Calculated properties

Na6BiSb (R-3m) / PBE / total spin moment: 0.00 μB/formula unit
KCu2MoCl8 (potassium copper molybdenum chloride) (P-1) / r²SCAN+U+rVV10 / total spin moment: 1.00 μB/formula unit
Li2BaTiSe4 (lithium barium titanium selenide) (I-42m) / r2SCAN / total spin moment: 0.00 μB/formula unit
Ni3SO6 (R3) / PBEsol (remark: not the ground state) / total spin moment: 6.0 μB/formula unit
CaMg2Ga2N4 (Cm) / r2SCAN / total spin moment: 0.00 μB/formula unit
L12 Fe3Pd (Pm-3m) / r²SCAN+rVV10 / total spin moment: 8.99 μB/formula unit
BaCuSeF (P4/nmm) / r2SCAN / total spin moment: 0.00 μB/formula unit
SrMg2Sb2 (strontium magnesium antimonide) (P-3m1) / PBE / total spin moment: 0.00 μB/formula unit
NaBa2Cu2O5 (sodium barium copper oxide) (Immm) / r²SCAN+U / total spin moment: 0.00 μB/formula unit
intermetallic FeNi7 (P-6m2) / LDA / total spin moment: 6.88 μB/formula unit
CsSb(PO4)2 (P-3) / r²SCAN+rVV10 / total spin moment: 0.00 μB/formula unit
Tl2CrBr4 (thallium chromium bromide) (Cmce) / r²SCAN+rVV10 (remark: the magnetic order is undecided) / total spin moment: 4.00 μB/formula unit
LiNiO2 (C2/m) / r²SCAN+U (remark: the magnetic order is undecided) / total spin moment: 0.33 μB/formula unit
intermetallic Ti2CuZn3 (R-3m) / LDA (remark: another spin order may be lower) / total spin moment: 2.29 μB/formula unit
Sr2GeAs2 (P21/c) / r²SCAN+rVV10 / total spin moment: 0.00 μB/formula unit
CuZnTi4N3 (copper zinc titanium nitride) (P3m1) / r2SCAN / total spin moment: 0.00 μB/formula unit